Q: What does the study of a defect (r2SCAN+rVV10, against HSE06's band edges) give for H in an interstitial position (H_{i}) in Sr3PdAs2 in Pnma, #62?
A: The ΔH_f of the defect at E_F = E_VBM + E_g/2 in its most favorable growth limit is 0.16 eV.

Task: estimate the the study of a defect (r2SCAN, against HSE06's band edges) result for interstitial Zn (Zn_{i}) in ordered Mg2.5Zn0.5N2 in Pmmn, #59.
Answer: ΔH_f of the defect at E_F = E_VBM + E_g/2 in its most favorable growth limit 0.15 eV and formation energy of the interstitial with the Fermi level at midgap, referenced to the pure element 0.15 eV